We ran r2SCAN+rVV10 on Fr2PoBr2Cl4 (I4/mmm) and found that its minimum Po–Cl interatomic distance is 2.61 angstrom, its minimum Po–Br interatomic distance is 2.76 angstrom and its minimum Fr–Cl interatomic distance is 3.78 angstrom. When niobium mononitride (NbN) (P-6m2) is calculated with r²SCAN, the crystal density is 8.28 g/cm^3, the formation energy ΔEcp relative to the most competing phases is 12 meV per atom, the cohesive energy is 6.94 eV atom⁻¹ and the total DOS at the Fermi energy is 0.15 per eV per atom. In experiments on NbN (NaCl type, Fm-3m), the cohesive energy is 7.405 eV per atom. In experiments on NbN (phase not stated), the density is 8.41 g/cm³ (X-ray). When Cs2Cu3SnF12 (R-3m) is calculated with PBEsol (remark: not the ground state; doubtful), the calculated maximum bandgap in the neighbourhood of the Fermi energy is 1.094 eV. We ran rVV10 on As substituting for O (2-fold site) in CuSiO3 (Pmma) (1 in 24) (remark: not the ground state; doubtful: the moment doesn't fit the electron count, so bands are partly filled on this k-mesh) and found that its total magnetization of the cell is 8 Bohr magnetons and its highest spin magnetic moment among all atomic sites is 0.650 Bohr magnetons.